Computed values

Within DFT-r2SCAN, intermetallic LaNi4Ru in P-62m is found to have a unit-cell volume of 264.6 Å³, a number of formula units Z of 3 and a volume per atom of 14.70 Å³.